Simulation summary

r²SCAN+rVV10 predicts that lanthanum orthoantimonate (LaSbO4) (P2_1/c) has a unit cell volume of 332.2 Å³, a number of atoms in the cell of 24 and a volume per atom of 13.84 Å³.
MACE-MPA-0 (machine-learned potential) gives Lu3GaN4 (Pm-3m) a unit cell volume of 100.7 Å³, a number of formula units Z of 1 and a volume per atom of 12.59 Å³.
r2SCAN meta-GGA predicts that Nb2ZnC (P6_3/mmc) has a unit cell volume (Z = 2) of 116.2 Å³.
rev-vdW-DF2 predicts that defect chalcopyrite cadmium indium telluride has a unit cell volume (14 atoms) of 497.8 Å³.
DFT (PBEsol) predicts that B1 cadmium(II) oxide has a unit cell volume of 104.0 Å³ and a number of atoms in the cell of 8.
PET-OMat-S (machine-learned potential) predicts that barium orthostannate (Ba2SnO4) (Pbam) has a unit cell volume (Z = 2) of 246.3 Å³.
DFT (PBE) gives A15 V3Au a unit cell volume (Z = 2) of 115.5 Å³.
r²SCAN+U gives AgMnVCl6 (P-31c) a unit cell volume (Z = 2) of 413.1 Å³ and a volume per atom of 22.95 Å³.